DFT results

compound	symmetry	method	remark	highest optical phonon frequency at Γ [1/cm]
V3O8H	P2_1/m	r2SCAN+rVV10	without LO-TO splitting	3678